Simulation summary

formula, space group, case, method, remark, surface electron affinity χ [eV]
CuGaTeSe(11-1) surface, "Cc, #9", "Te-terminated, with Ga beneath, from the bulk band edges", r²SCAN+rVV10, -, 4.15
Dy2O2(CN2), P-3m1, "(10-10) surface, ending in half a plane of CN2 over DyO, from the bulk band edges", HSE06 hybrid DFT, 4f levels left out, 1.37